{"formula": "YHf2Al6", "sg": "P6/mmm", "xc": "HSE06 hybrid DFT", "unit cell volume (Z = 1) [Å³]": 166.3}
{"formula": "LiSbSe2", "sg": "No. 11", "xc": "PET-OMat-S+D3(BJ) (machine-learned potential)", "remark": "doubtful", "conventional cell volume [Å³]": 181.6, "number of formula units Z": 2}
{"formula": "InScAl2S6", "sg": "No. 8", "xc": "MACE-MPA-0+D3(BJ) (machine-learned potential)", "unit-cell volume (20 atoms) [Å³]": 408.3, "volume per atom [Å³]": 20.42}
{"formula": "NbWS2Se2", "sg": "Cm", "xc": "PBE+D3(BJ)", "unit cell volume [Å³]": 227.4, "number of formula units Z": 2}